At the r²SCAN level, the (010) surface of In4Ir2Y5 in No. 55 (top layer half a layer of Y, then In) shows an outer atoms move out from slab middle (Y) of -0.21 Å.
At the r2SCAN+rVV10 level, BiLa3NSe in No. 11 shows a mean Bader charge (La) of 1.61 e, a mean Bader charge (Bi) of -1.71 e, a mean Bader charge (N) of -1.68 e and a mean Bader charge (Se) of -1.44 e.
At the r²SCAN level, Li2HfS2Se in C2/m (remark: doubtful) shows a mean electron effective mass of 0.80 electron masses.
At the HSE06 level, HfSnO4 in P2/c shows a formation energy of -2.6 eV per atom.
At the r²SCAN level, IrPd8Pt2 in C2/m shows a mean Bader basin volume (Ir) of 16.3 Å³, a mean Bader basin volume (Pd) of 14.3 Å³ and a mean Bader basin volume (Pt) of 16.6 Å³.
According to r²SCAN, Ga2PdRh4Fe in No. 123 has an electrons per atom (filled shells, Ga 4s) of 1.2, a band centre from the Fermi level (filled shells, Ga 4s) of -7.28 eV, an electrons per atom (filled shells, Ga 4p) of 2.2 and a band centre from the Fermi level (filled shells, Ga 4p) of -4.01 eV.
At the r2SCAN+rVV10 with HSE06 band edges level, Sn on the Na site in SnNa2K3P3 in No. 64 (site 8d at 0.24 0 0, in the growth that favours it most) shows a formation energy with Fermi level in mid gap of 1.08 eV.
At the r²SCAN level, Rh6Ni2W in No. 12 shows an elastic constant (C11) of 444 GPa, an elastic constant (C12) of 213 GPa, an elastic constant (C13) of 156 GPa, an elastic constant (C22) of 379 GPa, an elastic constant (C23) of 208 GPa and an elastic constant (C33) of 454 GPa.
At the r²SCAN level, Ga2Rh5NbY2 in No. 127 shows an interband ε2 (3 eV) of 16 and an interband ε2 (5 eV) of 9.7.
At the r2SCAN with HSE06 band edges level, Tb-site Ho in Ti2Tb2O5S2 in No. 139 (in the growth that favours it most) shows a formation energy with Fermi level at valence band top (charge 0) of 0.05 eV.
According to r²SCAN, ScTi2W in P4/mmm has a reflectance (450 nm) of 51 %, a reflectance (550 nm) of 51 %, a reflectance (633 nm) of 50 % and a reflectance (650 nm) of 50 %.
At the SevenNet-l3i5 (machine-learned potential) level, Cd8S2Te3Se3 in No. 1 shows a transverse speed of sound in a polycrystal of 1.559 km/s and an elastic Debye temperature of 166.1 K.